Calculated properties

Formula  Symmetry  Method  Result
Ba3HfO9SnZr  Amm2  SevenNet-l3i5 (machine-learned potential)  volume of the conventional unit cell 448.9 Å³; number of formula units Z 2
Fr8SnTe8Zr  Amm2  DFT-HSE06  volume of the conventional unit cell 1955 Å³; number of formula units Z 2; volume per atom 54.29 Å³
Na3LiFe4O8  P4332  r2SCAN+U  volume of the conventional unit cell 650.2 Å³; number of formula units Z 4; volume per atom 10.16 Å³
NSnY2  R-3m  rev-vdW-DF2  volume of the conventional unit cell (hexagonal axes, 12 atoms) 250.5 Å³; volume per atom 20.87 Å³
GeRhSm  Pnma  DFT-r2SCAN  volume of the conventional unit cell (Z = 4) 233.0 Å³; volume per atom 19.42 Å³
AgAl4Cu2Ir  Cmm2  r2SCAN+SOC  volume of the conventional unit cell (16 atoms) 223.3 Å³
AlAs5In4  R3m  BLYP+D3  volume of the conventional unit cell (hexagonal axes) 861.4 Å³; number of formula units Z 3
HfO5W  Pmn21  PET-OMat-S (machine-learned potential)  volume of the conventional unit cell (Z = 2) 204.3 Å³
Ba2CuO4Zn  P4/mmm  DFT-PBEsol  volume of the conventional unit cell 136.3 Å³; number of formula units Z 1
BaCaSb4  Pm  PET-OMAD-S (machine-learned potential)  volume of the conventional unit cell 184.6 Å³; number of formula units Z 1
MnFe2Al3  P4/mmm  AM05  volume of the conventional unit cell (6 atoms) 71.09 Å³
greenockite (cadmium sulphide)  -  PBE+D3  volume of the conventional unit cell 100.8 Å³; number of formula units Z 2
C17H14N4S  P21  r2SCAN+rVV10  volume of the conventional unit cell 712.8 Å³; number of formula units Z 2
NaO2V  C2/m  DFT-PBEsol  volume of the conventional unit cell (Z = 2) 80.04 Å³
C24H32I6N4Pb  P-1  r2SCAN+rVV10  volume of the conventional unit cell (Z = 1) 802.7 Å³
BeCo2  I4/mmm  DFT-r2SCAN  volume of the conventional unit cell 168.1 Å³; number of formula units Z 6
Ba2Mn5N5  I4/m  DFT-r2SCAN  volume of the conventional unit cell 726.7 Å³; number of formula units Z 4
MgS2SeTeZn3  Pm  vdW-DF3-opt1  volume of the conventional unit cell 184.2 Å³; number of atoms in the cell 8
GaN4ScY2  R3m  DFT-PBEsol  volume of the conventional unit cell (hexagonal axes, 24 atoms) 294.2 Å³
CoK5O2Se  P4/mmm  r2SCAN+rVV10  volume of the conventional unit cell (Z = 1) 240.2 Å³
Na4O5S  C2/c  DFT-r2SCAN  volume of the conventional unit cell (40 atoms) 497.2 Å³; volume per atom 12.43 Å³
ZrPtGe  F-43m  DFT-r2SCAN  volume of the conventional unit cell (Z = 4) 234.9 Å³
boron carbide  Cm  DFT-r2SCAN  volume of the conventional unit cell 216.6 Å³; number of atoms in the cell 30
body-centered cubic molybdenum  -  rev-vdW-DF2  volume of the conventional unit cell (2 atoms) 31.53 Å³
Fr2I6MgZn  P-3m1  optB88-vdW  volume of the conventional unit cell 404.7 Å³; number of atoms in the cell 10; volume per atom 40.47 Å³
Ni3S4Zn  P-43m  DFT-PBEsol  volume of the conventional unit cell 126.1 Å³; number of atoms in the cell 8; volume per atom 15.77 Å³
Br5CrTi  Immm  DFT-PBEsol  volume of the conventional unit cell 402.9 Å³; number of formula units Z 2
bcc cadmium metal  -  vdW-DF-cx  volume of the conventional unit cell 43.37 Å³; number of atoms in the cell 2
CuCoSnTe4  Imma  BEEF-vdW  volume of the conventional unit cell 765.7 Å³; number of formula units Z 4; volume per atom 27.35 Å³
CsSe2Ti  C2/c  DFT-r2SCAN  volume of the conventional unit cell 575.2 Å³; number of formula units Z 4
antiperovskite Mn3NPt  -  DFT-r2SCAN  volume of the conventional unit cell (5 atoms) 63.55 Å³
In2NOSc4Zr2  I4/mmm  DFT-r2SCAN  volume of the conventional unit cell (Z = 2) 355.2 Å³; volume per atom 17.76 Å³